Simulation summary

## rhombohedral MgIn₂SnO₆ (No. 146)
r2SCAN results
refractive index n⊥ for polarisation normal to c: 2.020
refractive index for light polarized along the c axis: 1.971

## SrTa2V2O11 (Cm), holes
r2SCAN + spin-orbit coupling results
S at carrier concentration 1e+18 cm⁻³ and T = 900 K: 823 μV/K
S at carrier concentration 1e+19 cm⁻³ and T = 900 K: 625 μV/K
S at carrier concentration 1e+20 cm⁻³ and T = 900 K: 427 μV/K
S at carrier concentration 1e+21 cm⁻³ and T = 900 K: 235 μV/K